Au3Pd2Cu2Al2 in P3m1 / EAM (force field) / cell volume (9 atoms): 140.3 Å³
BiSbTe3 in P2/m / PET-OMat-S+D3(BJ) (machine-learned potential) / volume of the conventional unit cell: 329.9 Å³ / number of atoms in the cell: 10
Lu2HfO4S in R-3m / PBE / cell volume V (hexagonal axes): 332.9 Å³ / number of atoms in the cell: 24
Na2TiSe3 in Imm2 / MACE-MPA-0 (machine-learned potential) / volume of the conventional unit cell: 373.1 Å³ / number of atoms in the cell: 12
ZrNiIn in P-62m / r2SCAN+rVV10 / unit cell volume: 157.2 Å³ / number of atoms in the cell: 9
CaPd(PO4)2 in P-3 / r2SCAN / conventional cell volume: 137.4 Å³ / number of atoms in the cell: 12
Zn5STe4 in I-4 / PBEsol / cell volume V: 519.6 Å³ / number of formula units Z: 2 / volume per atom: 25.98 Å³
Hf3VN4 in Pm-3m / MACE-MPA-0 (machine-learned potential) / volume of the unit cell (Z = 1): 89.13 Å³ / volume per atom: 11.14 Å³
La2Ni2In in Pbam / r2SCAN+rVV10 / unit cell volume (20 atoms): 449.4 Å³ / volume per atom: 22.47 Å³
AgInTeSe in Pmm2 / r2SCAN / unit cell volume: 123.8 Å³ / number of atoms in the cell: 4
CuGaOTe in P4/nmm / PBEsol / cell volume V (8 atoms): 130.0 Å³
TaNb3O8 in Cmmm / PBE / volume of the unit cell: 288.5 Å³ / number of atoms in the cell: 24
CaMnCl6 in C2 / r2SCAN+rVV10 / cell volume (16 atoms): 410.8 Å³
Cs3AsO4 in P6_3 / HSE06 / unit-cell volume (16 atoms): 483.5 Å³ / volume per atom: 30.22 Å³
Mn4AsPo2 in I4/mmm / r2SCAN / volume of the conventional unit cell (14 atoms): 359.0 Å³
N2S3ClF in P2_1 / r2SCAN+D4 / conventional cell volume (Z = 2): 286.3 Å³
Mg3BN3 in P4/mmm / HSE06 / cell volume (7 atoms): 74.53 Å³ / volume per atom: 10.65 Å³
HfAgNiCu in Pmmm / r2SCAN / conventional cell volume: 60.06 Å³ / number of formula units Z: 1 / volume per atom: 15.02 Å³
KV(SO4)2 in R-3 / r2SCAN+U / cell volume V (hexagonal axes): 473.8 Å³ / number of atoms in the cell: 36
BaSrTi2O6 in P4/mmm / r2SCAN / unit cell volume (10 atoms): 123.4 Å³
Ca2AgSbO6 in P21/c / r2SCAN+rVV10 / cell volume V: 258.4 Å³ / number of formula units Z: 2 / volume per atom: 12.92 Å³
RbAlTiO4 in I-4 / r2SCAN+rVV10 / conventional cell volume: 254.1 Å³ / number of atoms in the cell: 14
Li3SeH in Pm-3m / mBEEF / unit-cell volume (5 atoms): 59.13 Å³
ScPt2Zn3 in P6/mmm / TM / conventional cell volume (6 atoms): 95.46 Å³
BaSrCo4O8 in P-31m / r2SCAN (remark: not the ground state) / cell volume: 204.6 Å³ / number of atoms in the cell: 14 / volume per atom: 14.61 Å³
Al2TaNbSe8 in Immm / HISS+SOC / volume of the conventional unit cell: 555.6 Å³ / number of formula units Z: 2
YLaSi2O7 in C2 / PBEsol / unit cell volume (22 atoms): 300.1 Å³
SrCu2AsSb in P4/nmm / SevenNet-0 (machine-learned potential) / unit cell volume: 207.9 Å³ / number of formula units Z: 2
CdRhNiPb in F-43m / LDA / unit cell volume (Z = 4): 254.8 Å³
Mg2GeSiN4 in Pc / PBEsol / cell volume: 179.4 Å³ / number of atoms in the cell: 16 / volume per atom: 11.21 Å³
Lu2GeI2 in R-3m / vdW-DF3-opt2 / unit cell volume (hexagonal axes, 15 atoms): 454.5 Å³ / volume per atom: 30.30 Å³
Lu7TiTa8O32 in C2 / r2SCANh / cell volume V (96 atoms): 1155 Å³ / volume per atom: 12.03 Å³